Computed values

AgPd6Se8 in R-3, rhombohedral; DFT (r2SCAN); resistivity times mean free path along worst axis 33.5 ×10⁻¹⁶ Ω m²
CaGeSn in Cmcm, orthorhombic, 119Sn Mössbauer spectrum; DFT (r2SCAN); isomer shift against CaSnO3 or SnO2 (Sn) 2.54 mm/s; quadrupole splitting (Sn) 0.19 mm/s; field gradient Vzz (Sn) -2.22 ×10²¹ V/m²; field gradient's asymmetry (Sn) 0.56
AsSc5Se5 in C2/m, monoclinic; DFT (r2SCAN) (remark: metallic, and in good metals electrons carry most of the heat); electronic thermal conductivity by Wiedemann Franz at 300 K 26 W/(m K); bulk over shear modulus 1.48; longitudinal sound speed 5.45 km/s; transverse sound speed 3.25 km/s; mean sound speed 3.60 km/s; Debye temperature 383 K; minimum lattice thermal conductivity 0.85 W/(m K)
PaSbTeTh in P4/nmm, tetragonal; DFT (r2SCAN); density 10.57 g/cm³; energy above competing phases 96 meV/atom; cohesive energy 5.19 eV/atom; states at Fermi level 0.58 per eV per atom